DFT results

Q: What does r2SCAN+U+rVV10 give for GeVI4 (C2/m)?
A: The energy above the hull (EAH) is 7 meV per atom, the ρ_calc is 5.11 g/cm³ and the energy of formation including the spin-orbit interaction is -0.517 eV/atom.

Task: estimate the r2SCAN result for Hf6 Nb1 Zr1 (Amm2, #38).
Answer: unscreened intraband plasma energy 2.84 eV, minimum unscreened ħω_p over polarizations 2.48 eV, position of the lowest plasmon resonance 17.21 eV, plasmonic figure of merit −ε′/ε″ at 633 nm 0.23, αs (opaque sample) 38 % and visible transmittance T_vis at a film thickness of 10 nm 22 %

Q: What does r2SCAN with HSE06 band edges give for a HfMn/a-ZrO2 stack (remark: a learned potential made the glass; doubtful)?
A: The Schottky barrier height for holes is 4.15 eV.

Task: estimate the rVV10 result for Pt1 Se4 Ti1 (P-3m1, #164).
Answer: V/N 22.5 Å³ per atom

Task: estimate the r2SCAN result for Ga3 Nb12 Sn1 (Pmmm, #47).
Answer: real part of the dielectric function at 633 nm 0.43 and imaginary relative permittivity (2nk) at 633 nm 28

Task: estimate the r2SCAN+rVV10 result for S2 Sc2 Te1 (Immm, #71).
Answer: ρ_calc 3.77 g/cm³, energy above the lowest-energy combination of other phases 25 meV per atom and cohesive energy (E_coh) 5.35 eV/atom

Task: estimate the r2SCAN+rVV10 result for VSn3Se8 (P2/m).
Answer: magnetic moment per atom 0.09 Bohr magnetons per atom

Q: What does r2SCAN give for Au1 Pd2 (C2/c, #15)?
A: The first-neighbor distance r(Pd–Pd) is 2.77 angstrom and the nearest-neighbour bond length d(Pd–Au) is 2.79 angstrom.

Q: What does r2SCAN+rVV10 give for Bi2 Mg1 (Cmcm, #63)?
A: The intraband plasma frequency is 7.19 eV, the rms band velocity at the Fermi level is 10.7 ×10⁵ m/s, the ρ0 × λ is 11.3 ×10⁻¹⁶ Ω m², the min. plasma freq. is 5.14 eV, the max. plasma freq. is 8.37 eV and the ρλ product along the best axis is 8.98 ×10⁻¹⁶ Ω m².

Task: estimate the r2SCAN+rVV10 result for C28H32MnN10O8 (P-1).
Answer: mean Bader charge on manganese atoms 1.55 e, mean Bader charge on carbon atoms 0.30 e, mean Bader charge on oxygen atoms -0.76 e, mean Bader charge on nitrogen atoms -0.89 e and mean Bader charge on hydrogen atoms 0.16 e

Task: estimate the r2SCAN result for LiLa4AgO8 (Cmmm).
Answer: V/N 14.7 Å³ per atom

Q: What does r2SCAN give for Al1 La6 Mg22 (Fm-3m, #225)?
A: The intensity reflection coefficient at 450 nm is 60 %, the intensity reflection coefficient at 550 nm is 69 %, the intensity reflection coefficient at 633 nm is 73 % and the intensity reflection coefficient at 650 nm is 73 %.

Task: estimate the PBEsol result for Al1 Ga1 Pd2 (P4/mmm, #123) (2 + 2 superlattice).
Answer: electronic density of states near the Fermi level (within about 0.4 eV) 0.335 states/eV per atom, polycrystalline shear modulus in the Voigt-Reuss-Hill approximation 39.04 GPa, VRH Young's modulus 108.5 GPa, ν (Hill average) 0.389, polycrystalline longitudinal elastic wave velocity vl 4.884 km/s and transverse sound velocity vt of the polycrystalline aggregate 2.079 km/s

Task: estimate the PBEsol result for Al1 Na1 Se2 (C2/c, #15) (-0.8% biaxial strain in the (001) plane).
Answer: lowest zone-center optical phonon frequency (negative if imaginary) 65.93 cm⁻¹

Q: What does r2SCAN give for WB5 (Pmmn) (no spin)?
A: The ρ_calc is 8.02 g/cm³, the cohesive energy (E_coh) is 6.67 eV/atom and the density of states at the Fermi level is 0.134 per eV per atom.

Task: estimate the HSE06 result for La1 Y4 (Cmmm, #65).
Answer: V/N 34.7 Å³ per atom

Q: What does HSE06 give for chalcopyrite-type LiPN2?
A: The calculated min. direct gap is 6.04 eV and the calculated Eg^SOC is 5.14 eV.

Q: What does r2SCAN give for Ca3 Ga3 Si1 (C2/m, #12)?
A: The ε2^inter(3 eV) is 15 and the ε2^inter(5 eV) is 5.8.

Q: What does PET-OMat-S (machine-learned potential) give for Ag1 Ba1 Na1 S4 Sn1 (I-4, #82) (at 2 GPa)?
A: The V/N is 25.1 Å³ per atom.

Task: estimate the r2SCAN+rVV10 with HSE06 band edges result for a vacant barium site (VBa) in Ba3 S2 Se5 Th1 (Imm2, #44) (site 2a at 0 0 0, in the growth that favours it most).
Answer: ΔHf (EF = E_VBM + Eg/2) 0.93 eV

Q: What does r2SCAN give for Hg7 Rb2 (P-3m1, #164)?
A: The plasma frequency ωp is 3.5 eV, the Fermi-surface rms of the electron group velocity is 0.70 ×10⁶ m/s, the Allen–Dynes logarithmically averaged phonon energy is 2.9 meV, the α²F(ω)/ω-weighted RMS phonon energy is 3.9 meV, the λ⟨(ħω)²⟩ is 14 meV² and the λ-weighted median phonon energy is 2.8 meV.

Task: estimate the r2SCAN result for Br2 P1 Sb1 Sr4 (I-4m2, #119) (at 1 GPa).
Answer: lattice parameter a 6.337 angstrom, lattice parameter c 13.19 angstrom, ρ_calc 4.157 g/cm³, ⟨dNN⟩ 3.090 angstrom, minimum first-shell coordination distance d_min of Br 3.170 angstrom and maximum first-shell bond length around bromine 3.390 angstrom

Task: estimate the HSE06 result for Si on Al's site in MgAl2O4 (Cmcm).
Answer: ε(1+/1-) − Ev 5.99 eV and Ec − ε(1+/1-) 1.12 eV

Q: What does r2SCAN give for Ge6 Nb1 V2 (C222, #21)?
A: The first-neighbor distance r(Ge–Ge) is 2.58 angstrom, the nearest-neighbour bond length d(V–Ge) is 2.59 angstrom and the nearest-neighbour bond length d(Nb–Ge) is 2.67 angstrom.